formula; symmetry; method; remark; result
HfTa2C3; I4/mmm; MACE-MPA-0 (machine-learned potential); -; "conventional cell volume (Z = 2) 138.8 Å³; volume per atom 11.57 Å³"
orthorhombic K2PbPCl; Cmmm; PBE+D3; doubtful: the k-mesh, or the interpolation on it, may be too coarse; "conventional cell volume 339.2 Å³; number of atoms in the cell 10; volume per atom 33.92 Å³"
monoclinic Bi5NiPd10Te7; Cm; DFT (r2SCAN); -; conventional cell volume (46 atoms) 1035 Å³
orthorhombic Zr2AgAl; Cmmm; HSE03; -; "conventional cell volume 155.4 Å³; number of atoms in the cell 8"
In2AlGaS4; C2; DFT (r2SCAN); doubtful: this method may have relaxed the cell to another structure than the given one; "conventional cell volume 426.3 Å³; number of atoms in the cell 16"
hexagonal TaWCo6; P-6m2; DFT (PBEsol); -; conventional cell volume (8 atoms) 90.64 Å³
rhombohedral Cs4PI; R-3m; hybrid DFT (HSE06); -; conventional cell volume (hexagonal axes, Z = 3) 1039 Å³
NbIrCo4; F-43m; PET-OMat-S (machine-learned potential); -; "conventional cell volume 298.6 Å³; number of atoms in the cell 24"
tetragonal Zn2SiGeAs4; I-4; DFT (PBE); -; conventional cell volume (16 atoms) 365.6 Å³
rock-salt InAs; Fm-3m; DFT-LDA; -; "conventional cell volume 179.4 Å³; number of atoms in the cell 8"
rhombohedral CdAlPSe; R3m; PET-OMAD-S (machine-learned potential); -; "conventional cell volume (hexagonal axes) 283.7 Å³; number of formula units Z 3; volume per atom 23.64 Å³"
monoclinic Ba2LaNbO6; C2/m; DFT-LDA; -; "conventional cell volume 310.1 Å³; number of formula units Z 2"
orthorhombic Li2CdMnF7; Imma; PBE+U; -; "conventional cell volume (Z = 4) 600.2 Å³; volume per atom 13.64 Å³"
monoclinic K4P3Br3; Cm; rev-vdW-DF2; -; "conventional cell volume 767.4 Å³; number of formula units Z 2; volume per atom 38.37 Å³"
monoclinic GeNb9O9Cl20F; Cm; r2SCAN+D4; -; conventional cell volume (Z = 2) 1679 Å³
α-Ga2O3; -; r2SCAN+U; -; conventional cell volume (hexagonal axes, Z = 6) 289.2 Å³
Zn3Mg3Se5Te; P3m1; PET-OMAD-S (machine-learned potential); -; "conventional cell volume 302.3 Å³; number of formula units Z 1"
Ba2YNbO6; Fm-3m; DFT (r2SCAN); -; "conventional cell volume (40 atoms) 605.5 Å³; volume per atom 15.14 Å³"
monoclinic NaTiO(PO4); P21/c; r2SCAN+rVV10; -; "conventional cell volume 355.8 Å³; number of atoms in the cell 32"
tetragonal BaCuPF; P4/nmm; r2SCAN+rVV10; -; "conventional cell volume 152.3 Å³; number of atoms in the cell 8"
Mo7Ni; Im-3m; DFT (PBEsol); -; conventional cell volume (Z = 2) 236.5 Å³
hexagonal Ti4InC2P; P-6m2; DFT (PBEsol); -; conventional cell volume (8 atoms) 107.8 Å³
hexagonal NbSe; P-6m2; rev-vdW-DF2; -; conventional cell volume (Z = 1) 36.27 Å³
triclinic Ag3Ga2InSeS5; P1; DFT (r2SCAN); -; conventional cell volume (Z = 2) 552.4 Å³
InAu3Sn3; R-3; SevenNet-0 (machine-learned potential); -; conventional cell volume (hexagonal axes, Z = 6) 1077 Å³
tetragonal P2O2Te; I4/mmm; MACE-MPA-0 (machine-learned potential); -; conventional cell volume (10 atoms) 146.5 Å³
spinel MgIn2O4; -; MACE-MPA-0 (machine-learned potential); -; "conventional cell volume 737.4 Å³; number of formula units Z 8"
trigonal Zr3TaGa2N2; P3m1; DFT (r2SCAN); -; conventional cell volume (Z = 1) 123.8 Å³
rhombohedral B13Si2; R-3m; DFT (PBE); -; "conventional cell volume (hexagonal axes) 406.9 Å³; number of formula units Z 3"
rhombohedral ZrGeO3; R-3; rev-vdW-DF2; -; "conventional cell volume (hexagonal axes, Z = 6) 482.1 Å³; volume per atom 16.07 Å³"
tetragonal Mg2PdIn2; P4mm; r2SCAN+rVV10; -; "conventional cell volume 202.0 Å³; number of formula units Z 2; volume per atom 20.20 Å³"
Fe3VO6; R3; r2SCAN+U; -; "conventional cell volume (hexagonal axes) 304.5 Å³; number of formula units Z 3; volume per atom 10.15 Å³"